Cu7AgAu4 [C2/m] by r2SCAN meta-GGA -> imaginary dielectric function ε_2 (interband only) at 3 eV 8.2, imaginary dielectric function ε_2 (interband only) at 5 eV 4.4
B1 LuS by r2SCAN meta-GGA -> imaginary dielectric function ε_2 (interband only) at 0.5 eV 5.8, imaginary dielectric function ε_2 (interband only) at 0.75 eV 2.5, imaginary dielectric function ε_2 (interband only) at 1 eV 1.9, imaginary dielectric function ε_2 (interband only) at 1.25 eV 1.8, imaginary dielectric function ε_2 (interband only) at 1.5 eV 1.7, imaginary dielectric function ε_2 (interband only) at 2 eV 1.4
Bi₂Hf₃Te₂ [C2/m] by r²SCAN+rVV10 -> imaginary dielectric function ε_2 (interband only) at 0.5 eV 22, imaginary dielectric function ε_2 (interband only) at 0.75 eV 14, imaginary dielectric function ε_2 (interband only) at 1 eV 14, imaginary dielectric function ε_2 (interband only) at 1.25 eV 14, imaginary dielectric function ε_2 (interband only) at 1.5 eV 13, imaginary dielectric function ε_2 (interband only) at 2 eV 11
As₂BiCa₄ [I4̄2d] by r²SCAN+rVV10 -> imaginary dielectric function ε_2 (interband only) at 0.5 eV 40, imaginary dielectric function ε_2 (interband only) at 0.75 eV 14, imaginary dielectric function ε_2 (interband only) at 1 eV 6.6, imaginary dielectric function ε_2 (interband only) at 1.25 eV 4.8, imaginary dielectric function ε_2 (interband only) at 1.5 eV 2.5, imaginary dielectric function ε_2 (interband only) at 2 eV 0.44
Cu₄HfZr₃ [Cm] by r2SCAN meta-GGA -> imaginary dielectric function ε_2 (interband only) at 3 eV 10, imaginary dielectric function ε_2 (interband only) at 5 eV 7.5
Ga₆PtSr [P4/mmm] by r2SCAN meta-GGA -> imaginary dielectric function ε_2 (interband only) at 0.5 eV 65, imaginary dielectric function ε_2 (interband only) at 0.75 eV 50, imaginary dielectric function ε_2 (interband only) at 1 eV 37, imaginary dielectric function ε_2 (interband only) at 1.25 eV 26, imaginary dielectric function ε_2 (interband only) at 1.5 eV 19, imaginary dielectric function ε_2 (interband only) at 2 eV 18
GaSc₂ [P6₃/mmc] by r2SCAN meta-GGA -> imaginary dielectric function ε_2 (interband only) at 3 eV 12, imaginary dielectric function ε_2 (interband only) at 5 eV 6.3
CeH₃Ir [Cmcm] by r2SCAN meta-GGA -> imaginary dielectric function ε_2 (interband only) at 0.5 eV 13, imaginary dielectric function ε_2 (interband only) at 0.75 eV 15, imaginary dielectric function ε_2 (interband only) at 1 eV 12, imaginary dielectric function ε_2 (interband only) at 1.25 eV 7.1, imaginary dielectric function ε_2 (interband only) at 1.5 eV 6.4, imaginary dielectric function ε_2 (interband only) at 2 eV 9.7
BaRh [R-3m] by r²SCAN+rVV10 -> imaginary dielectric function ε_2 (interband only) at 0.5 eV 18, imaginary dielectric function ε_2 (interband only) at 0.75 eV 19, imaginary dielectric function ε_2 (interband only) at 1 eV 18, imaginary dielectric function ε_2 (interband only) at 1.25 eV 24, imaginary dielectric function ε_2 (interband only) at 1.5 eV 17, imaginary dielectric function ε_2 (interband only) at 2 eV 12
InNi₂Sm₂ [Cmmm] by r2SCAN meta-GGA -> imaginary dielectric function ε_2 (interband only) at 3 eV 12, imaginary dielectric function ε_2 (interband only) at 5 eV 6.2
La5Mg [P-62m] by r2SCAN meta-GGA -> imaginary dielectric function ε_2 (interband only) at 0.5 eV 131, imaginary dielectric function ε_2 (interband only) at 0.75 eV 71, imaginary dielectric function ε_2 (interband only) at 1 eV 55, imaginary dielectric function ε_2 (interband only) at 1.25 eV 48, imaginary dielectric function ε_2 (interband only) at 1.5 eV 35, imaginary dielectric function ε_2 (interband only) at 2 eV 23
BaLa₅S₆ [C2/m] by r²SCAN+rVV10 -> imaginary dielectric function ε_2 (interband only) at 0.5 eV 9.6, imaginary dielectric function ε_2 (interband only) at 0.75 eV 3.2, imaginary dielectric function ε_2 (interband only) at 1 eV 2.1, imaginary dielectric function ε_2 (interband only) at 1.25 eV 1.5, imaginary dielectric function ε_2 (interband only) at 1.5 eV 1.3, imaginary dielectric function ε_2 (interband only) at 2 eV 1.6